## rhombohedral Ta3Au2C2 [#166]
DFT-r2SCAN results
shear modulus: 85 GPa
Young's modulus (Y): 225 GPa

## Au3Nb on top of a-HfSiO4
r²SCAN with HSE06 band edges results
remark: a learned potential made the glass; doubtful
Schottky barrier to the valence band: 4.08 eV

## orthorhombic BaAu3In3 [#59], Au_In + In_Au antisite pair, charge: 0
DFT-r2SCAN results
close anti-site pair energy: 0.56 eV

## cubic Y3Au3Sb4 [#220], yttrium monovacancy (VY), at the defect's most favorable μ limit
r²SCAN with HSE06 band edges results
remark: further charges may be stable
formation energy with the Fermi level at midgap: 1.38 eV

## hexagonal AgCuFe2O4 [#187]
DFT-r2SCAN results
a: 3.028 Å
cell parameter along the c axis: 11.97 Å

## NaLi3SiO4 [I41/a], Si vacancy
r²SCAN with HSE06 band edges results
remark: further charges may be stable
E_ZPL (electron capture, initial charge -1): 3.34 eV
Franck–Condon relaxation energy on electron trapping by the -1 charge state: 1.82 eV
emission maximum assuming radiative electron capture by a center of charge -1: 1.53 eV
FWHM at 300 K of the luminescence from electron capture by a centre of charge -1: 0.84 eV

## stannite CZGSe, (101) face, terminated by half a plane of Zn over Se
DFT-r2SCAN results
γ_surf: 0.54 J/m^2

## rhombohedral ZnAlAsSe [#160]
DFT-r2SCAN results
Raman shift of the strongest line: 189 cm^-1
area fraction of the most intense Raman line in per cent: 27
Raman efficiency dS/dΩ of the most intense line: 120 ×10⁻⁹ per cm per sr
Raman efficiency summed over all modes: 450 ×10⁻⁹ per cm per sr
average ion-clamped dielectric constant: 7.30

## tetragonal Ti12Co14Al33 [#123]
DFT-r2SCAN results
maximum local moment m_max: 0.58 Bohr magnetons
saturation magnetic polarisation J_s: 0.06 T
spin polarization ratio at the Fermi energy (absolute value): 29 %

## monoclinic Ca2Fe2Ge2N [#12]
DFT-r2SCAN results
bulk modulus B_0: 79 GPa

## monoclinic monopotassium phosphate [#13]
DFT-r2SCAN results
hull distance: 34 meV atom⁻¹
E_coh: 4.46 eV atom⁻¹
density: 2.23 g cm⁻³
expt.: KH2PO4 (I-42d): density = 2.34 g/cm³ (single crystal)

## triclinic NH4(C2HO4)(C2H2O4)·2H2O [#2]
r²SCAN+rVV10 results
d_NN(H–O): 0.97 Å
d_NN(H–N): 1.02 Å
d_NN(C–O): 1.23 Å

## monoclinic Na2ZnPt2O6 [#12], at a temperature of 600 K
DFT-r2SCAN results
median velocity of phonons carrying heat along the worst-conducting direction: 1.7 km/s
κ-weighted median phonon lifetime for transport along the least conductive direction: 7.0 ps

## orthorhombic Li3Rh2Zn [#70]
DFT-r2SCAN results
bare plasma frequency ω_pl: 3.11 eV
√⟨v_F²⟩: 3.61 ×10⁵ m/s
ρ_0λ product: 20.8 ×10⁻¹⁶ Ω m²
minimum plasma energy ħω_p: 2.09 eV
maximum plasma frequency: 4.39 eV
resistivity × MFP along the best axis: 12.0 ×10⁻¹⁶ Ω m²

## cubic ZnTa2N4 [#227]
DFT-r2SCAN results
bulk modulus B_0: 223 GPa

## InP0.4375Sb0.5625/In0.4375Al0.5625Sb on InAs0.5625Sb0.4375(001)
HSE06 + SOC results
barrier height for electrons going from InP0.4375Sb0.5625 to In0.4375Al0.5625Sb: 0.870 eV
barrier height for holes going from InP0.4375Sb0.5625 to In0.4375Al0.5625Sb: -0.058 eV
computed E_g(InP0.4375Sb0.5625): 0.328 eV
computed E_g(In0.4375Al0.5625Sb): 1.140 eV